First-principles data

orthorhombic TlIn$_2$GaTe$_4$ in I222 / r2SCAN+rVV10 / average volume per atom: 31.4 Å3/atom
hexagonal Sc$_3$ZnAl$_3$Ge$_2$ in P-62m / r²SCAN / per-atom electron population of the occupied Sc(3d) states: 2.0 / occupied Sc 3d band center relative to the Fermi level: -2.10 eV / per-atom electron population of the occupied Zn(3d) states: 9.9 / occupied Zn 3d band center relative to the Fermi level: -8.33 eV / per-atom electron population of the occupied Al(3p) states: 2.5 / occupied Al 3p band center relative to the Fermi level: -3.95 eV
monoclinic AgBa$_2$Br$_5$ in C2/c / r²SCAN / frequency of the lowest Γ-point optical mode (negative values denote imaginary frequencies): 29.50 1/cm / average ε$_∞$: 3.586 / isotropically averaged refractive index n(λ → ∞): 1.894
RbHTe in Amm2 / r2SCAN+rVV10 / effective mass of electrons along the crystallographic a axis: 0.083 mₑ / electron mass parallel to the b-axis: 16 mₑ
monoclinic BaIr$_2$P$_2$ in C2/c / r²SCAN / ΔH$_f$: -1.01 eV/atom
monoclinic PdNpCl$_6$ in C2/m / r2SCAN+rVV10 / electron effective mass m$_n$* (density of states): 9.0 mₑ / electron effective density of states (Nc) at 300 K: 6.7e+20 cm^-3 / ΔE to next CB (same spin): 0.08 eV / valence-band hole effective mass: 9.3 mₑ / density-of-states mass m$_d$* for holes: 11 mₑ / effective valence band density of states (300 K): 9.1e+20 cm^-3
cubic Cr$_2$V$_2$OF$_6$ in Fd-3m / r2SCAN+U / average spin moment per Cr atom including induced moments: 4 μ_B / average spin moment per V atom including induced moments: 3 μ_B
monoclinic Ni$_3$PtSi$_4$ in P2$_1$/m / r²SCAN / mean vibrational wavenumber of the Ni sublattice: 203 1/cm / mean vibrational wavenumber of the Pt sublattice: 123 1/cm / mean vibrational wavenumber of the Si sublattice: 307 1/cm
tetragonal Ti$_4$Zr$_3$VGe$_4$ in I-42m / GGA-PBEsol / ΔH$_f$: -0.51 eV/atom
SrAg4Zn2 in I4/mmm / r²SCAN / Re ε$_r$ at 633 nm wavelength: -17 / imaginary part of the relative permittivity at 633 nm: 14
trigonal HfTiSnC in P-3m1 / r²SCAN / per-atom electron population of the occupied Hf(5d) states: 3.0 / per-atom electron population of the occupied Ti(3d) states: 2.8 / occupied Ti 3d band center relative to the Fermi level: -2.48 eV / per-atom electron population of the occupied Sn(5s) states: 1.4 / occupied Sn 5s band center relative to the Fermi level: -7.80 eV / per-atom electron population of the occupied Sn(5p) states: 2.8
tetragonal Pt$_2$MnIn in I4/mmm / r²SCAN / largest local moment: 4.12 μ_B / spontaneous magnetization: 0.80 T / abs(P(E$_F$)): 23 % / energy of the lowest non-ferromagnetic order relative to the ferromagnetic state: 45 meV per magnetic atom
TaV2Ga in P4/mmm / r²SCAN / intrinsic resistivity at 300 K: 31.3 micro-ohm cm
SiB$_{1.326}$ glass (density 2.421 g/cm³) / r2SCAN+rVV10 (remark: a learned potential made the glass) / Young modulus: 185.758 GPa / average coordination number: 5.047 / bond length averaged over all bonds: 1.996 Å / formation energy per atom (E$_{form}$): 0.261 eV/atom / pressure P: -2.592 GPa
Sc4InSiN2 in P-6m2 / r²SCAN / bulk modulus K: 120 GPa
triclinic C$_2$H$_8$CdN$_4$O$_8$Re$_2$S$_2$ in P-1 / r2SCAN+rVV10 / energy separation between the two highest valence bands: 0.10 eV
orthorhombic SnSi$_5$C$_6$ in Pmm2 / HSEsol / theoretical largest energy gap near the Fermi level: 1.593 eV / theoretical E$_{gap}$ (HOMO-LUMO): 1.593 eV
orthorhombic RbAsO$_2$ (rubidium metaarsenite) in Pbcm, hole carriers / r2SCAN + SOC (remark: The holes are so heavy that they may hop rather than move in bands, which the calculation assumes) / largest ratio of power factor to scattering time at 300 K: 14 ×10¹⁰ W/(m K² s) / largest ratio of power factor to scattering time at 600 K: 18 ×10¹⁰ W/(m K² s) / largest ratio of power factor to scattering time at 900 K: 18 ×10¹⁰ W/(m K² s)
ZrPd12Sn3 in P4/mmm / r²SCAN / ε$_2$^inter(0.5 eV): 38 / ε$_2$^inter(0.75 eV): 46 / ε$_2$^inter(1 eV): 38 / ε$_2$^inter(1.25 eV): 43 / ε$_2$^inter(1.5 eV): 44 / ε$_2$^inter(2 eV): 33
hexagonal ordered WTe$_{1.5}$Se$_{0.5}$ in P-6m2 / r2SCAN+rVV10 / energy above the convex hull: 49 meV atom⁻¹ / cohesive energy of the solid: 4.69 eV/atom / density: 9.44 g/cc / formation energy per atom including spin-orbit coupling: -0.162 eV/atom
orthorhombic Ti$_5$Nb in Cmmm / r²SCAN / net magnetic moment μ: 0.00 Bohr magnetons per atom
tetragonal BaSrZnN$_2$ in I4mm / r²SCAN / percent change in lattice parameter a per 1% change in volume: 0.41 / linear strain along c (%) per 1% increase in volume: 0.19
CsBe2ScF8 in R-3 / r²SCAN / per-atom electron population of the occupied Cs(5p) states: 5.9 / barycentre of the filled part of the Cs 5p band referenced to the valence band edge E$_v$: -3.73 eV / per-atom electron population of the occupied Sc(3d) states: 1.0 / barycentre of the filled part of the Sc 3d band referenced to the valence band edge E$_v$: -3.10 eV / per-atom electron population of the occupied F(2p) states: 5.6 / barycentre of the filled part of the F 2p band referenced to the valence band edge E$_v$: -1.97 eV
tetragonal MgBeS$_2$ in I-42d, lithium atom occupying a beryllium lattice site, in the growth environment that most promotes this defect / r2SCAN with HSE06 band edges (remark: further charges may be stable) / defect formation energy at the valence band maximum (q = +1): 1.28 eV / defect formation energy at the valence band maximum (q = 0): 1.21 eV / defect formation energy at the valence band maximum (q = -1): 2.24 eV